With hybrid DFT (HSE06), we obtain for TlAsTe2 [R3m] a conventional cell volume (hexagonal axes, 12 atoms) of 371.7 Å³.